DFT results

Task: estimate the r2SCAN+U and HSE06 result for CaCrLaO6Ti [Pc].
Answer: centre of the most intense infrared absorption band 349 1/cm, intensity of the strongest IR band 1602 km/mol, infrared intensity sum 13570 km/mol and max. polar LO freq. 766 1/cm

Task: estimate the r²SCAN result for the (001) surface plane of CoFe7 [P4/mmm] (terminated by 2 Fe, with FeCo beneath).
Answer: work function Φ 3.72 eV

Task: estimate the r2SCAN with HSE06 band edges result for Ca on Dy's site in DyPS4 [I41/acd] (site 8a at 0 0.25 0.38) (remark: further charges may be stable).
Answer: N_unpaired (excluding 4f, q = 0) 1 and N_unpaired (excluding 4f, q = -1) 0.00

Task: estimate the r²SCAN result for O3Te [P6322].
Answer: longitudinal e_max 0.00 C/m², effective d33 along the optimum direction 0.0 pC/N, highest shear-mode piezoelectric charge coefficient 7.0 pC/N, magnitude of the hydrostatic piezoelectric strain constant 0.0 pC/N, effective g33 along the optimum direction 0.0 mV m/N and maximum k_t² 0.0 %

Task: estimate the r²SCAN result for Ag4Al3GaSr2 [P-4m2].
Answer: reflectivity (450 nm) 67 %, reflectivity (550 nm) 76 %, reflectivity (633 nm) 75 % and reflectivity (650 nm) 76 %

Task: estimate the r2SCAN+rVV10 result for C10H5F4MnO2 [P-1].
Answer: bulk modulus K 13 GPa

Task: estimate the HSE06 + SOC result for n-type conduction in Mg6O8Pd [Fm-3m].
Answer: Seebeck coefficient at 600 K and a carrier concentration of 1e+18 cm⁻³ -652 μV K⁻¹, Seebeck coefficient at 600 K and a carrier concentration of 1e+19 cm⁻³ -454 μV K⁻¹, Seebeck coefficient at 600 K and a carrier concentration of 1e+20 cm⁻³ -260 μV K⁻¹ and Seebeck coefficient at 600 K and a carrier concentration of 1e+21 cm⁻³ -97 μV K⁻¹

Task: estimate the r2SCAN+rVV10 result for AgRhTe4 [P2/m].
Answer: Ag 4d partial density of states at the Fermi level per eV per Ag atom 0.12, Rh 4d partial density of states at the Fermi level per eV per Rh atom 0.28, Te 5s partial density of states at the Fermi level per eV per Te atom 0.015 and Te 5p partial density of states at the Fermi level per eV per Te atom 0.37

Q: What does r²SCAN give for ZnIn2Ga2 [P4/mbm]?
A: The NN Zn–Ga separation is 2.57 angstrom and the NN In–Ga separation is 2.98 angstrom.

Task: estimate the r²SCAN result for Ba2Rh12Si7 [P-6].
Answer: ħω_p 2.05 eV, root-mean-square Fermi velocity 2.19 ×10⁵ m/s, bulk resistivity × electron mean free path 28.1 ×10⁻¹⁶ Ω m², smallest intraband plasma frequency 1.67 eV, highest plasma frequency ωp in any direction 2.67 eV and figure of merit ρλ along the optimal transport axis 17.2 ×10⁻¹⁶ Ω m²

Q: What does r²SCAN give for hole self-trapping in O6PdSr3Zn [R-3c]?
A: The self-trapping energy is 0.23 eV, the energy level above the valence band maximum is 0.71 eV and the lattice distortion energy is 0.48 eV.

Task: estimate the r²SCAN result for the (110) surface of NpSb2 [Cmce] (8.6 Å film) (remark: doubtful: it includes the strain energy of another functional's geometry).
Answer: surface energy per unit area 0.51 J/m^2

Q: What does Boltzmann equation in r2SCAN give for Al2C3N6 [R-3c]?
A: The off-diagonal fraction κOD/κL at 300 K (BTE, r2SCAN) is 4.69 %, the κL,max/κL,min (r2SCAN, 300 K) is 1.48, the r2SCAN phonon thermal conductivity κph in the direction of poorest heat conduction at 300 K is 12.83 W/m-K, the mean relative phonon linewidth at 300 K (r2SCAN) is 1.1 % and the BTE-calculated mean phonon thermal conductivity κph at 300 K using the r²SCAN functional is 14.89 W/m-K.

Q: What does r²SCAN give for ordered IrSn0.75Si0.25 [Pm] (remark: metallic, and in good metals electrons carry most of the heat)?
A: The Pugh's ratio B/G is 2.74, the compressional wave velocity is 4.25 km s⁻¹, the shear sound velocity is 2.10 km s⁻¹, the average acoustic velocity is 2.36 km s⁻¹, the Debye temperature (ΘD) is 268 K and the theoretical minimum κL is 0.68 W/m-K.

Task: estimate the DFT-LDA result for AlMg2NbO6 [R3].
Answer: computed smallest direct gap 3.90 eV

Task: estimate the r²SCAN result for Au2O16S4Sr [C2/c] (remark: without LO-TO splitting).
Answer: highest optical phonon frequency at Γ 1374 1/cm

Task: estimate the GGA-PBEsol result for AlCMo3N [P-3m1] (remark: doubtful: the cell is unstable against strain in DFT).
Answer: elastic stiffness coefficient c11 230.1 GPa, elastic stiffness coefficient c12 243.0 GPa, elastic stiffness coefficient c13 221.0 GPa, elastic stiffness coefficient c33 352.4 GPa and elastic stiffness coefficient c44 102.5 GPa

Q: What does r²SCAN give for BaV2PdO8 [P-3] (+2% biaxial strain in the (11-20) plane)?
A: The lowest zone-center optical phonon frequency (negative if imaginary) is 66.58 1/cm, the ⟨ε∞⟩ is 5.165 and the mean long-wavelength refractive index is 2.273.

Task: estimate the r²SCAN result for La2IrCu3 [Fmmm].
Answer: ρλ product along the least favorable axis 24.6 ×10⁻¹⁶ Ω m²

Task: estimate the r²SCAN result for CuPPtS2 [Cmc21].
Answer: stiffness coefficient c44 35.6 GPa, stiffness coefficient c55 55.2 GPa and stiffness coefficient c66 58.7 GPa

Task: estimate the r²SCAN result for Sc2Sn [Pnma].
Answer: 3d orbital population per Sc atom (occupied states) 1.9, occupied Sc 3d band centre relative to EF -1.44 eV, 5s orbital population per Sn atom (occupied states) 1.4, occupied Sn 5s band centre relative to EF -7.88 eV, 5p orbital population per Sn atom (occupied states) 3.4 and occupied Sn 5p band centre relative to EF -2.60 eV

Task: estimate the HSE06 + SOC result for n-type conduction in Ca3S2Se [P-3m1].
Answer: Seebeck coefficient at 300 K and a carrier concentration of 1e+18 cm⁻³ -494 μV K⁻¹, Seebeck coefficient at 300 K and a carrier concentration of 1e+19 cm⁻³ -298 μV K⁻¹, Seebeck coefficient at 300 K and a carrier concentration of 1e+20 cm⁻³ -123 μV K⁻¹ and Seebeck coefficient at 300 K and a carrier concentration of 1e+21 cm⁻³ -31 μV K⁻¹

Task: estimate the r²SCAN result for CoPdV6 [Pm-3].
Answer: 3d orbital population per V atom (occupied states) 4.0, occupied V 3d band centre relative to EF -1.81 eV, 3d orbital population per Co atom (occupied states) 7.8, occupied Co 3d band centre relative to EF -2.40 eV, 4d orbital population per Pd atom (occupied states) 9.0 and occupied Pd 4d band centre relative to EF -4.86 eV

Task: estimate the r²SCAN result for the (1-31) surface plane of ordered Hf0.875Ti0.125O2 [P-1].
Answer: surface energy per unit area 1.36 J/m^2

Q: What does r2SCAN+rVV10 with HSE06 band edges give for La2O2Te(101) [I4/mmm] with a BaSi2O5(100) [Pnma] overlayer?
A: The valence band offset Ev(film) − Ev(substrate) is -3.88 eV and the conduction band offset Ec(film) − Ec(substrate) is 0.19 eV.

Task: estimate the r²SCAN result for B7WY3 [Cmcm] (remark: metallic, and in good metals electrons carry most of the heat).
Answer: Pugh's ratio B/G 1.13, compressional wave velocity 7.63 km s⁻¹, shear sound velocity 4.86 km s⁻¹, average acoustic velocity 5.34 km s⁻¹, Debye temperature (ΘD) 696 K and theoretical minimum κL 1.8 W/m-K

Task: estimate the r²SCAN result for ordered Sn0.25Ge0.25Si0.5 [I-42d].
Answer: Fröhlich α (electrons) 0.007, polaron binding energy E_pol (electron) 0.19 meV, polaronic electron mass 0.26 m_0, hole Fröhlich parameter αh 0.007 and polaronic binding energy of a hole 0.18 meV

Task: estimate the r²SCAN result for a neutral missing H atom in B12BaH12 [P31c] (site 6c at 0.09 0.42 0.82, H-rich).
Answer: formation energy before relaxation 2.12 eV and variation of the total magnetic moment 1 Bohr magnetons

Q: What does r²SCAN give for In7Mg12Sr2 [P-3]?
A: The avg. Bader charge (Sr) is 1.36 e, the avg. Bader charge (Mg) is 1.36 e and the avg. Bader charge (In) is -2.71 e.

Task: estimate the r2SCAN+rVV10 result for LaCu2(10-11) [P6/mmm] deposited on GaAs(110) [F-43m].
Answer: shortest film–substrate distance 2.39 angstrom and interface dipole barrier -1.40 eV

Q: What does HSE06 + SOC give for n-type conduction in AgBa2CuF2S2 [P-4m2]?
A: The Seebeck coefficient at 900 K and a carrier concentration of 1e+18 cm⁻³ is -518 μV K⁻¹, the Seebeck coefficient at 900 K and a carrier concentration of 1e+19 cm⁻³ is -322 μV K⁻¹ and the Seebeck coefficient at 900 K and a carrier concentration of 1e+20 cm⁻³ is -144 μV K⁻¹.

Task: estimate the r²SCAN result for Y8AgGe5 [I-4].
Answer: stiffness coefficient c11 131 GPa, stiffness coefficient c12 41.6 GPa, stiffness coefficient c13 34.2 GPa, stiffness coefficient c33 143 GPa, stiffness coefficient c44 30.9 GPa and stiffness coefficient c66 16.9 GPa